[vdW-DF-cx] Mg3BN3 in No. 123, +1.5% biaxial strain in the (001) plane (remark: without LO-TO splitting): top zone-centre optical mode = 1712 cm^-1
[GGA-PBEsol] RaTe in No. 225 (remark: without LO-TO splitting): top zone-centre optical mode = 82 cm^-1
[r2SCAN+rVV10] Pb2Bi2Se5 in No. 164 (remark: without LO-TO splitting): top zone-centre optical mode = 174 cm^-1
[MACE-MPA-0 (machine-learned potential)] Lu2NBi in No. 129 (remark: without LO-TO splitting): top zone-centre optical mode = 520 cm^-1
[GGA-PBEsol] K2YBiS4 in No. 10 (remark: without LO-TO splitting): top zone-centre optical mode = 262 cm^-1
[PET-OMat-S (machine-learned potential)] Hf3V5Zn2 in Amm2 (remark: without LO-TO splitting): top zone-centre optical mode = 265 cm^-1
[GGA-PBEsol] ordered MgSe0.8Te0.2 in No. 160 (remark: without LO-TO splitting): top zone-centre optical mode = 325 cm^-1
[PET-OMAD-S+D3(BJ) (machine-learned potential)] HgZn2S2Se in R3m (remark: without LO-TO splitting): top zone-centre optical mode = 325 cm^-1
[SevenNet-0 (machine-learned potential)] GaGdO3 in Cmcm (remark: without LO-TO splitting): top zone-centre optical mode = 615 cm^-1
[r²SCAN] ScTa5 in P-62m (remark: without LO-TO splitting): top zone-centre optical mode = 212 cm^-1
[PET-OMAD-S (machine-learned potential)] KCl2 in C2/m (remark: without LO-TO splitting): top zone-centre optical mode = 380 cm^-1
[r²SCAN] ZrNbSb in No. 139 (remark: without LO-TO splitting): top zone-centre optical mode = 242 cm^-1